Simulation summary

According to r2SCAN with HSE06 band edges, Hf-site Si in monoclinic hafnia (space group P21/c) (remark: further charges may be stable) has an E_ZPL (hole capture, initial charge -1) of 4.42 eV, a relaxation energy E_rel (hole capture, initial charge -1) of 1.97 eV, a mean phonon energy of the q → q + 1 hole-capture transition with q = -1 of 43 meV, a lower bound on the electron–phonon coupling strength (Huang–Rhys S) for hole capture at defect charge -1 of 45.8, a classical hole capture barrier (q = -1) of 0.76 eV and a photoluminescence peak energy for radiative recombination of a valence-band hole with the defect in charge state -1 of 2.45 eV.
According to r2SCAN+rVV10 with HSE06 band edges, C on O's site in Te4O9 (space group R-3) (site 18f at 0.03 0.77 0.55) (remark: further charges may be stable) has an E_ZPL (hole capture, initial charge +3) of 1.94 eV, a relaxation energy E_rel (hole capture, initial charge +3) of 1.05 eV, a mean phonon energy of the q → q + 1 hole-capture transition with q = +3 of 61 meV, a lower bound on the electron–phonon coupling strength (Huang–Rhys S) for hole capture at defect charge +3 of 17.2, a classical hole capture barrier (q = +3) of 0.19 eV and a photoluminescence peak energy for radiative recombination of a valence-band hole with the defect in charge state +3 of 0.89 eV.
According to r2SCAN+rVV10 with HSE06 band edges, a vacant Sr site in Sr2TbAlSe5 (space group Cmc21) (4a (0, 0.12, 0)) (remark: further charges may be stable) has a ZPL of the conduction-band-to-defect transition (initial charge state -1) of 1.65 eV, a lattice relaxation energy for electron capture by the -1 charge state of 0.48 eV, a mean phonon energy E_ph for capture of an electron by the -1 charge state of 18 meV, a HR factor S, lower limit (e⁻ capture, charge state -1) of 26.3, a classical electron capture barrier for charge state -1 of 0.72 eV and a peak emission energy E_em for electron capture at charge -1 (if radiative) of 1.17 eV.
At the r2SCAN with HSE06 band edges level, La-site Zr in La2NBr2F (space group Ibam) (remark: further charges may be stable) shows an E_ZPL (hole capture, initial charge 0) of 3.01 eV, a relaxation energy E_rel (hole capture, initial charge 0) of 0.83 eV, a mean phonon energy of the q → q + 1 hole-capture transition with q = 0 of 49 meV, a classical hole capture barrier (q = 0) of 1.42 eV, a photoluminescence peak energy for radiative recombination of a valence-band hole with the defect in charge state 0 of 2.17 eV and a 300 K emission peak width (FWHM) for capture of a VBM hole by the 0 charge state of 0.55 eV.